DFT results

layered lithium niobite
functional: r2SCANh, of the electrons alone, at long wavelengths
birefringence Δn: 1.332
real part of the refractive index: 2.842

chromium(III) metaphosphate (space group Cc)
functional: HSE06, on the structure from r2SCAN+U, of the electrons alone, at long wavelengths
birefringence Δn: 0.022
real part of the refractive index: 1.658

chalcopyrite MgP$_{2}$Sn
functional: HSEsol, of the electrons alone, at long wavelengths
birefringence Δn: 0.088
real part of the refractive index: 2.803

2H-copper(I) aluminate (space group P6$_{3}$/mmc)
functional: r2SCANh, of the electrons alone, at long wavelengths
birefringence Δn: 0.319
real part of the refractive index: 2.199